Computed values

sodium hafnium vanadium nitride (Na2Hf4V3N9) (space group C2/m, no. 12) was studied in DFT (r2SCAN), where its largest atom-resolved magnetic moment equals 1.30 μB, its magnetic polarization J equals 0.00 T and its unsigned degree of spin polarisation at EF equals 0.00 %.
μ-Mo6Fe7 was studied in DFT (r2SCAN), where its largest atom-resolved magnetic moment equals 2.71 μB, its magnetic polarization J equals 0.00 T, its unsigned degree of spin polarisation at EF equals 0.00 % and its energy of the lowest non-ferromagnetic order relative to the ferromagnetic state equals -25 meV per magnetic atom.
Within r2SCAN+U, iron molybdenum oxide (Fe4Mo3O14) (space group P4_2/mnm, no. 136) is found to have a largest atom-resolved magnetic moment of 3.93 μB, a magnetic polarization J of 0.00 T and an energy of the lowest non-ferromagnetic order relative to the ferromagnetic state of -169 meV per magnetic atom.
Within hybrid DFT (HSE06), K2La4Al3Ta2WO18 (space group P-3) is found to have a largest atom-resolved magnetic moment of 1.19 μB, a magnetic polarization J of 0.00 T and an energy of the lowest non-ferromagnetic order relative to the ferromagnetic state of -91 meV per magnetic atom.
calcium manganese fluoride (CaMn2F10) (space group C2, no. 5) was studied in hybrid DFT (HSE06), where its largest atom-resolved magnetic moment equals 2.40 μB, its magnetic polarization J equals 0.00 T and its energy of the lowest non-ferromagnetic order relative to the ferromagnetic state equals -3 meV per magnetic atom.
Within DFT (r2SCAN), Co2NiGe (space group F-43m) (remark: the magnetic order is undecided) is found to have a largest atom-resolved magnetic moment of 2.00 μB, a magnetic polarization J of 0.00 T and an unsigned degree of spin polarisation at EF of 0.00 %.
Within DFT (r2SCAN), the Y-Re-Fe compound YReFe (space group Imma, no. 74) is found to have a largest atom-resolved magnetic moment of 2.82 μB, a magnetic polarization J of 0.00 T, an unsigned degree of spin polarisation at EF of 0.00 % and an energy of the lowest non-ferromagnetic order relative to the ferromagnetic state of -5.2 meV per magnetic atom.
Pm2Ni (space group C2/m) was studied in DFT (r2SCAN) (remark: 4f moments left out; the magnetic order is undecided), where its largest atom-resolved magnetic moment equals 0.08 μB, its magnetic polarization J equals 0.07 T and its unsigned degree of spin polarisation at EF equals 12 %.
vanadium iron gallium germanide (V5Fe10Ga4Ge) (space group I4/m, no. 87) was studied in DFT (r2SCAN), where its largest atom-resolved magnetic moment equals 2.14 μB, its magnetic polarization J equals 0.00 T and its unsigned degree of spin polarisation at EF equals 0.00 %.
Within DFT (r2SCAN), the Nb-Fe-Ru compound Nb8Fe15Ru (space group R-3m, no. 166) is found to have a largest atom-resolved magnetic moment of 2.59 μB, a magnetic polarization J of 1.22 T, an unsigned degree of spin polarisation at EF of 41 % and an energy of the lowest non-ferromagnetic order relative to the ferromagnetic state of 5 meV per magnetic atom.
Within DFT (r2SCAN), strontium nickel oxide (Sr4Ni3O9) (space group P321, no. 150) (remark: the magnetic order is undecided) is found to have a largest atom-resolved magnetic moment of 1.62 μB, a magnetic polarization J of 0.04 T and an energy of the lowest non-ferromagnetic order relative to the ferromagnetic state of 0.0 meV per magnetic atom.
Within r2SCAN+U, Na2V2(PO4)(SO4)F3 (space group P4_2/m, no. 84) is found to have a largest atom-resolved magnetic moment of 1.48 μB, a magnetic polarization J of 0.00 T and an energy of the lowest non-ferromagnetic order relative to the ferromagnetic state of -6.1 meV per magnetic atom.
Within DFT (r2SCAN), La2AlO4 (space group I4/mmm) (remark: the magnetic order is undecided) is found to have a largest atom-resolved magnetic moment of 0.04 μB, a magnetic polarization J of 0.03 T and an unsigned degree of spin polarisation at EF of 25 %.